First-principles data

CaMg2Si2 in P4/mmm was studied in DFT-PBEsol, where its electron-phonon resistivity at 300 K along the direction of highest conductivity equals 10.81 uOhm cm, its electrical resistivity anisotropy ratio (max/min) equals 1.08, its phonon-limited electrical resistivity at 77 K from the Ziman formula equals 1.23 uOhm cm, its temperature coefficient of the phonon-limited resistivity at 300 K equals 0.39 % per K, its electron momentum relaxation time at 300 K (Drude model) equals 18.3 fs and its plasma frequency (PBEsol) equals 4.91 eV. Na3Ir4Ge4 in I-43m was studied in DFT-PBEsol, where its electron-phonon resistivity at 300 K along the direction of highest conductivity equals 92.57 uOhm cm, its electrical resistivity anisotropy ratio (max/min) equals 1.00, its phonon-limited electrical resistivity at 77 K from the Ziman formula equals 16.85 uOhm cm, its temperature coefficient of the phonon-limited resistivity at 300 K equals 0.35 % per K, its electron momentum relaxation time at 300 K (Drude model) equals 8.5 fs and its plasma frequency (PBEsol) equals 2.49 eV. Pd5AgP in P4/mmm was studied in DFT-r2SCAN, where its electron-phonon resistivity at 300 K along the direction of highest conductivity equals 9.11 uOhm cm, its electrical resistivity anisotropy ratio (max/min) equals 1.21, its electrical resistivity due to phonon scattering at 77 K, calculated with Ziman's formula and the r2SCAN functional equals 1.61 uOhm cm, its r2SCAN relative temperature coefficient of the electron-phonon resistivity, d(ln ρ)/dT, at 300 K equals 0.362 % per K, its r2SCAN Drude scattering time τ at 300 K equals 20.5 fs and its unscreened plasma frequency ωp from the r²SCAN functional equals 4.97 eV. Within DFT-PBEsol, ThRh₃B in Pm3̄m is found to have an electron-phonon resistivity at 300 K along the direction of highest conductivity of 11.62 uOhm cm, an electrical resistivity anisotropy ratio (max/min) of 1.00, a phonon-limited electrical resistivity at 77 K from the Ziman formula of 1.89 uOhm cm, a temperature coefficient of the phonon-limited resistivity at 300 K of 0.376 % per K, an electron momentum relaxation time at 300 K (Drude model) of 65.8 fs and a plasma frequency (PBEsol) of 2.53 eV. Within DFT-PBEsol, YZr₃N₄ in Pm3̄m is found to have an electron-phonon resistivity at 300 K along the direction of highest conductivity of 13.31 uOhm cm, an electrical resistivity anisotropy ratio (max/min) of 1.00 and a square-wire resistivity ρ (w = 8 nm, T = 300 K) of 20.9 uOhm cm. Within DFT-PBEsol, CsPd₅TlTe₂ in P4/mmm is found to have an electron-phonon resistivity at 300 K along the direction of highest conductivity of 24.53 uOhm cm, an electrical resistivity anisotropy ratio (max/min) of 78.17, a phonon-limited electrical resistivity at 77 K from the Ziman formula of 7.35 uOhm cm, a temperature coefficient of the phonon-limited resistivity at 300 K of 0.347 % per K, an electron momentum relaxation time at 300 K (Drude model) of 13.8 fs and a plasma frequency (PBEsol) of 3.11 eV. Within DFT-PBEsol, ScMgH₄ in P4/mmm is found to have an electron-phonon resistivity at 300 K along the direction of highest conductivity of 11.23 uOhm cm, an electrical resistivity anisotropy ratio (max/min) of 1.89 and a square-wire resistivity ρ (w = 8 nm, T = 300 K) of 19.1 uOhm cm. Within DFT-PBEsol, Mg3In2B2 in P-6m2 is found to have an electron-phonon resistivity at 300 K along the direction of highest conductivity of 7.59 uOhm cm, an electrical resistivity anisotropy ratio (max/min) of 2.24, a phonon-limited electrical resistivity at 77 K from the Ziman formula of 1.71 uOhm cm, a temperature coefficient of the phonon-limited resistivity at 300 K of 0.37 % per K, an electron momentum relaxation time at 300 K (Drude model) of 11.0 fs and a plasma frequency (PBEsol) of 6.92 eV. LuIn₃ in Pm3̄m was studied in DFT-PBEsol, where its electron-phonon resistivity at 300 K along the direction of highest conductivity equals 11.53 uOhm cm, its electrical resistivity anisotropy ratio (max/min) equals 1.00 and its square-wire resistivity ρ (w = 8 nm, T = 300 K) equals 25.8 uOhm cm. Within DFT-PBEsol, MgZr₂ON₂ in I4/mmm is found to have an electron-phonon resistivity at 300 K along the direction of highest conductivity of 11.46 uOhm cm, an electrical resistivity anisotropy ratio (max/min) of 42.92 and a square-wire resistivity ρ (w = 8 nm, T = 300 K) of 21.2 uOhm cm. Zr₃CS₂ in R3̄m was studied in DFT-PBEsol, where its electron-phonon resistivity at 300 K along the direction of highest conductivity equals 13.47 uOhm cm, its electrical resistivity anisotropy ratio (max/min) equals 2.09, its phonon-limited electrical resistivity at 77 K from the Ziman formula equals 1.60 uOhm cm, its temperature coefficient of the phonon-limited resistivity at 300 K equals 0.411 % per K, its electron momentum relaxation time at 300 K (Drude model) equals 29.7 fs and its plasma frequency (PBEsol) equals 3.18 eV. Ru₂B₃ in P6₃/mmc was studied in DFT-r2SCAN, where its electron-phonon resistivity at 300 K along the direction of highest conductivity equals 4.31 uOhm cm, its electrical resistivity anisotropy ratio (max/min) equals 1.94, its electrical resistivity due to phonon scattering at 77 K, calculated with Ziman's formula and the r2SCAN functional equals 0.35 uOhm cm, its r2SCAN relative temperature coefficient of the electron-phonon resistivity, d(ln ρ)/dT, at 300 K equals 0.466 % per K, its r2SCAN Drude scattering time τ at 300 K equals 39.6 fs and its unscreened plasma frequency ωp from the r²SCAN functional equals 4.90 eV. Within DFT-PBEsol, δ-AuSn in P6₃/mmc is found to have an electron-phonon resistivity at 300 K along the direction of highest conductivity of 9.91 uOhm cm, an electrical resistivity anisotropy ratio (max/min) of 1.40, a phonon-limited electrical resistivity at 77 K from the Ziman formula of 2.48 uOhm cm, a temperature coefficient of the phonon-limited resistivity at 300 K of 0.34 % per K, an electron momentum relaxation time at 300 K (Drude model) of 8.3 fs and a plasma frequency (PBEsol) of 7.35 eV. Within DFT-PBEsol, CaIr₂Si₂ in I4/mmm is found to have an electron-phonon resistivity at 300 K along the direction of highest conductivity of 8.90 uOhm cm, an electrical resistivity anisotropy ratio (max/min) of 1.53, a phonon-limited electrical resistivity at 77 K from the Ziman formula of 1.46 uOhm cm, a temperature coefficient of the phonon-limited resistivity at 300 K of 0.39 % per K, an electron momentum relaxation time at 300 K (Drude model) of 20.9 fs and a plasma frequency (PBEsol) of 4.50 eV. Ti3N2H in P-3m1 was studied in DFT-r2SCAN, where its electron-phonon resistivity at 300 K along the direction of highest conductivity equals 54.46 uOhm cm. Within DFT-r2SCAN, AlB2-type niobium diboride is found to have an electron-phonon resistivity at 300 K along the direction of highest conductivity of 9.90 uOhm cm, an electrical resistivity anisotropy ratio (max/min) of 1.01, an electrical resistivity due to phonon scattering at 77 K, calculated with Ziman's formula and the r2SCAN functional of 0.94 uOhm cm, a r2SCAN relative temperature coefficient of the electron-phonon resistivity, d(ln ρ)/dT, at 300 K of 0.437 % per K, a r2SCAN Drude scattering time τ at 300 K of 6.6 fs and an unscreened plasma frequency ωp from the r²SCAN functional of 8.66 eV.